Simulation summary

Sr₂Ag₄GaSn₃ in No. 115 / DFT (r2SCAN) / Bader partial charge averaged over Sr sites: 1.42 e / Bader partial charge averaged over Ag sites: -0.56 e / Bader partial charge averaged over Ga sites: -0.03 e / Bader partial charge averaged over Sn sites: -0.19 e
SiTeCl in C2/m / r²SCAN+rVV10 / m_e*: 0.56 mₑ
La2Au3Zn4Ge in P-4m2 / DFT (r2SCAN) / volume: 20.5 Å3/atom
C₁₄H₂₈MnN₂O₁₂S₂ in No. 2 / r²SCAN+rVV10 / zz component of the N electric-field-gradient tensor in its principal axis system: 2.36 ×10²¹ V/m² / asymmetry parameter of the electric field gradient at N: 0.15 / N NQCC (absolute value): 1.17 MHz / highest NQR transition frequency for N: 0.919 MHz / zz component of the Mn electric-field-gradient tensor in its principal axis system: 3.82 ×10²¹ V/m² / asymmetry parameter of the electric field gradient at Mn: 0.25
Ca2ZnWO6 in C2/m / r²SCAN shifted to the HSE06 gap / real part of the refractive index for E ∥ b at 589 nm: 2.13 / refractive index n at 27° from [100] (λ = 589 nm): 2.15 / n(589 nm) at 62° from c: 2.16
(100) Y₅Ge₄ surface in No. 64 / RPBE / DFT (RPBE) adsorption energy for H*: -0.57 eV
AgPd(CO3)2 in P-1 / DFT (r2SCAN) / bulk modulus B_0: 84 GPa
Ag₂MnV₂Te₆ in No. 12 / r²SCAN+rVV10 / density of states at the Fermi level with spin-orbit coupling: 0.36 per eV per atom
ordered W₀.₅Mo₀.₅S₂ in No. 187, Moᵢ, under the most favorable growth conditions for the defect / r²SCAN+rVV10 with HSE06 band edges (remark: further charges may be stable) / ΔH_f (E_F = E_VBM + E_g/2): 4.18 eV
Bi2MgPdO6 in P21/c, at 600 K / DFT (r2SCAN) / cutoff frequency for 50% of the phonon heat transport: 42 1/cm / cutoff frequency for 90% of the phonon heat transport: 193 1/cm
wurtz-stannite Ag₂CdGeS₄, Cl_S (site 1 of 3), substituted fraction x = 1/16 / DFT (r2SCAN) / lattice constant a: 7.787 Å / b-axis lattice constant: 7.169 Å / unit cell dimension c: 6.686 Å / avg. dopant–NN distance (4 neighbors): 2.732 Å / per-atom volume change ΔV/V_0: 1.451 %
CdInAsS in No. 160, electrons / HSE06 + spin-orbit coupling / Seebeck coefficient α for a doping density of 1e+18/cm³ at 900 K: -330 μV K⁻¹ / Seebeck coefficient α for a doping density of 1e+19/cm³ at 900 K: -157 μV K⁻¹
La₂CuGa₃ in No. 25 / DFT (r2SCAN) (remark: metallic, and in good metals electrons carry most of the heat) / Pugh's ratio B/G: 2.37 / longitudinal elastic wave velocity (v_l): 4.09 km/s / transverse sound velocity: 2.12 km/s / average sound velocity: 2.38 km/s / T_D: 247 K / minimal lattice thermal conductivity (k_min): 0.57 W/(m K)
tribarium silicate in No. 140, holes / r²SCAN + spin-orbit coupling / largest ratio of power factor to scattering time at 300 K: 41 ×10¹⁰ W/(m K² s) / largest ratio of power factor to scattering time at 600 K: 74 ×10¹⁰ W/(m K² s) / largest ratio of power factor to scattering time at 900 K: 91 ×10¹⁰ W/(m K² s)
In2Al2BAs5 in R3m, neutral In vacancy (site 2 of 2), 40-atom cell, from the pure elements / PET-OMat-S (machine-learned potential) / formation energy: 1.89 eV
In3SnBi in C2/m, (100) surface, 11.4 Å film / DFT (PBEsol) / calculated bandgap: 0.00 eV
KCuBeTiSe3S in Ama2 / DFT (r2SCAN) / crystallographic density D_x: 3.67 g/cm3 / energy above the convex hull of competing phases: 73 meV per atom / atomisation energy per atom: 4.07 eV per atom
Fe₂BiSbO₈ in No. 71 / HSE12s / net spin moment: 0.00 Bohr magnetons per atom
Cu3Zn5 in Cmmm / DFT (r2SCAN) / Cu 3d contribution to N(E_F) in states per eV per Cu atom: 0.056 / Zn 3d contribution to N(E_F) in states per eV per Zn atom: 0.005
ScH₂Br in No. 166, T = 300 K / r²SCAN+rVV10 / median group speed of heat-carrying modes in the direction of poorest heat conduction: 1.9 km/s / median lifetime of heat-carrying phonons along the direction of lowest thermal conductivity: 49 ps
Be in P63/mmc, (10-11) surface, ending in Be over Be / DFT (r2SCAN) / surface relaxation Δz of the outer Be atoms (relative to the slab center, outward positive): -0.04 Å
Fr5AgPoO2 in P4/mmm / r²SCAN+rVV10 shifted to the HSE06 gap / calculated absorption onset relative to the band gap: 0.97 eV / threshold energy for direct absorption of 10 per micrometer: 3.10 eV / optical absorption coefficient for vertical transitions at a wavelength of 589 nm: 0.022 per μm / photovoltaic efficiency limit of a 0.5 μm film from direct optical transitions: 7.4 %
Ba₆BiP₃ in No. 11 / r²SCAN+rVV10 / volume: 40.1 Å3/atom
MoIr₂ in No. 62 / DFT (r2SCAN) / ΔH_f: -0.36 eV per atom
URuH₅ in No. 71 / DFT (r2SCAN) / wavelength at the reflectance minimum: 520 nm / reflectance at the dip minimum: 25 %
MoRh₃ on AlAs(001) / r²SCAN with HSE06 band edges (remark: this method failed its lab check) / n-type SBH: 0.97 eV / p-type SBH: 1.02 eV
Cu2O in Pn-3m, Mg on Cu's site next to Na on Cu's site / hybrid DFT (HSE06) (remark: the host may rearrange around Mg_Cu–Na_Cu(0)) / binding energy (energy released on pairing) for neutral pair from neutral constituents: 0.27 eV
double perovskite Ba2MgWO6 in Fm-3m, N on O's site / hybrid DFT (HSE06) / (2+/3+) thermodynamic transition level above the valence band edge: 0.29 eV / (2+/3+) thermodynamic transition level below the conduction band edge: 4.03 eV / (+/2+) thermodynamic transition level above the valence band edge: 1.40 eV / (+/2+) thermodynamic transition level below the conduction band edge: 2.92 eV / (0/+) thermodynamic transition level above the valence band edge: 1.47 eV / (0/+) thermodynamic transition level below the conduction band edge: 2.84 eV
calcium peroxide in No. 15 / r²SCAN+rVV10 / shear modulus μ: 56 GPa / modulus of elasticity: 144 GPa
Rb2Tl2Se2S in C2/m / r²SCAN+rVV10 / zz component of the Se electric-field-gradient tensor in its principal axis system: -6.44 ×10²¹ V/m² / asymmetry parameter of the electric field gradient at Se: 0.79 / zz component of the S electric-field-gradient tensor in its principal axis system: 24.6 ×10²¹ V/m² / asymmetry parameter of the electric field gradient at S: 0.05 / S NQCC (absolute value): 41.3 MHz / highest NQR transition frequency for S: 20.7 MHz
GaSbO₃ in No. 54 / DFT (r2SCAN) / Sb NQCC (absolute value): 459 MHz / highest NQR transition frequency for Sb: 135 MHz
(001) Mn₃Fe₄V₆O₂₄ surface in No. 2, half a layer of O termination above Fe, from the bulk band edges / r²SCAN+U / surface ionisation energy: 6.43 eV